First-principles data

WNbCSn (P-3m1, #164) was studied in PBEsol+DMFT, where its Sommerfeld constant equals 5.744 mJ/(mol K²).
Within PBEsol+DMFT, SrRhCoP2 (I-4m2, #119) is found to have a Sommerfeld constant of 14.240 mJ/(mol K²).
Within PBEsol+DMFT, Mo2Ag3Co3 (Amm2) (-3% uniaxial strain along [010]) is found to have a Sommerfeld constant of 24.840 mJ/(mol K²).
Within PBEsol+DMFT, Si2HfVN4 (R3m, #160) is found to have a Sommerfeld constant of 26.776 mJ/(mol K²).